1. KCuAsO4 in I-4: HSE06 cell volume V (Z = 2) 216.7 Å³
2. RhNi₂Zr₅ in P4̄m2: SevenNet-0 (machine-learned potential) cell volume V 145.4 Å³, number of formula units Z 1